DFT results

Formula; Symmetry; Functional; Remark; Result
Rh2PtNiAl4; R-3m; PET-OMat-S (machine-learned potential); -; cell volume V (hexagonal axes, 24 atoms) 324.2 Å³
V₆PtPd; P4/mmm; PET-OMat-S (machine-learned potential); -; volume of the conventional unit cell (Z = 1) 111.6 Å³
HfNbO₄; P4/mmm; DFT-PBE; -; unit cell volume (6 atoms) 63.97 Å³
PtAgPb; Imma; DFT-PBE; -; "unit cell volume (Z = 4) 250.6 Å³; volume per atom 20.88 Å³"
ZrN; P-6m2; PET-OMat-S (machine-learned potential); -; "unit cell volume 24.89 Å³; number of atoms in the cell 2"
sulvanite Cu₃NbTe₄; P-43m; DFT-PBE; -; "volume of the unit cell 216.7 Å³; number of formula units Z 1"
MgLa₂; I4/mmm; BEEF-vdW; -; "unit cell volume 201.2 Å³; number of atoms in the cell 6"
RbCrVCl₆; P-31m; PET-OMat-S (machine-learned potential); -; "unit cell volume 520.7 Å³; number of formula units Z 2"
CuGa2PS2; I-4m2; DFT (LDA); -; "unit cell volume (12 atoms) 222.1 Å³; volume per atom 18.51 Å³"
NbWTe₄; P-6m2; optB88-vdW; -; "unit cell volume 168.3 Å³; number of atoms in the cell 6"
SrVF₆; R-3; r²SCAN+rVV10; -; volume of the conventional unit cell (hexagonal axes, 24 atoms) 292.3 Å³
SrCuYSe₃; P2₁/m; DFT-PBEsol; -; conventional cell volume (Z = 2) 293.3 Å³
Zr₂TaVGe₂; Immm; AM05; -; "unit cell volume 207.1 Å³; number of formula units Z 2; volume per atom 17.26 Å³"
Nb₂C; Pnma; vdW-DF3-opt2; -; "volume of the unit cell (Z = 4) 167.3 Å³; volume per atom 13.94 Å³"
EuTiO3; Pm-3m; DFT-PBEsol; -; "cell volume (Z = 1) 58.35 Å³; volume per atom 11.67 Å³"
Ti₃Mo₃SiGe₂; P-62m; DFT-PBEsol; -; "unit cell volume (Z = 1) 137.9 Å³; volume per atom 15.33 Å³"
BaTcBr₆; R-3m; r²SCAN+rVV10; -; "unit cell volume (hexagonal axes, Z = 3) 737.8 Å³; volume per atom 30.74 Å³"
InScN2; P-3m1; DFT-r2SCAN; -; "unit cell volume 112.5 Å³; number of atoms in the cell 8"
Sb₈TeSe₄S₇; Pm; PBE+D3(BJ); -; "volume of the unit cell 503.7 Å³; number of formula units Z 1; volume per atom 25.18 Å³"
Ba2CaIrO6; Fm-3m; PET-OMat-S (machine-learned potential); not the ground state; cell volume (Z = 4) 605.7 Å³
LaAuBi; R-3m; r²SCAN+rVV10; -; unit-cell volume (hexagonal axes, Z = 6) 520.7 Å³
Pb₂BO₃Br; P321; optB88-vdW; -; cell volume (7 atoms) 145.6 Å³
PaAs; Fm-3m; r²SCAN+rVV10; -; "unit cell volume 191.3 Å³; number of atoms in the cell 8; volume per atom 23.91 Å³"
BeNa₂F₄; I-42m; DFT-r2SCAN; doubtful; "conventional cell volume 167.7 Å³; number of atoms in the cell 14"
Mg4ZnSSeTe3; Cm; DFT-r2SCAN; -; "unit cell volume 575.8 Å³; number of formula units Z 2; volume per atom 28.79 Å³"
Zr₃CoSi₃; C2/m; DFT-PBEsol; -; "unit-cell volume 450.0 Å³; number of formula units Z 4; volume per atom 16.07 Å³"
YbVO4; I41/amd; DFT-HSE06; -; "volume of the unit cell 309.6 Å³; number of atoms in the cell 24"
PbCd₂Se₃; P3m1; DFT-PBEsol; -; unit cell volume (12 atoms) 375.3 Å³
Pb₂YTaF₁₂; C222; DFT-PBEsol; -; unit cell volume (32 atoms) 460.1 Å³
CsNaBi2Ti4O12; Amm2; DFT-r2SCAN; -; cell volume (40 atoms) 556.4 Å³
FeCoPt₂; Pmmm; PET-OMat-S (machine-learned potential); -; cell volume (4 atoms) 52.41 Å³
La₄C₅; Pbam; DFT-r2SCAN; -; "unit cell volume 357.1 Å³; number of atoms in the cell 18"